Simulation summary

| crystal | symmetry | case | functional | ⟨δ⟩ relative to CaSnO₃ or SnO₂ [mm/s] |
|---|---|---|---|---|
| Sr₂AuSn₃ | Fmmm, #69 | 119Sn Mössbauer spectrum | r2SCAN | 1.88 |